Computed values

Q: What does PBEsol+D3 give for hexagonal CdSe?
A: The cell volume (4 atoms) is 108.4 Å³.

Q: What does DFT-HSE06 give for zinc blende CoN?
A: The cell volume is 73.96 Å³ and the number of atoms in the cell is 8.

Q: What does Stillinger-Weber (force field) give for Cd1 Hg1 S2 (space group P-4m2, tetragonal)?
A: The cell volume is 99.94 Å³ and the number of formula units Z is 1.

Q: What does DFT-r2SCAN give for As1 Cr3 (space group Pm-3n, cubic)?
A: The cell volume (8 atoms) is 105.0 Å³.

Q: What does DFT-PBEsol give for Co8 Nb1 (space group Immm, orthorhombic)?
A: The cell volume is 197.4 Å³ and the number of atoms in the cell is 18.

Q: What does DFT-r2SCAN give for O1 Sb2 Ti4 (space group I4/mmm, tetragonal)?
A: The cell volume (Z = 2) is 241.6 Å³.

Q: What does r2SCAN+D4 give for (C2H6O)(Cl2) (space group C2/c, monoclinic)?
A: The cell volume is 546.0 Å³ and the number of formula units Z is 4.

Task: estimate the DFT-r2SCAN result for hcp Cd (remark: doubtful: the k-mesh, or the interpolation on it, may be too coarse).
Answer: cell volume 43.85 Å³ and number of atoms in the cell 2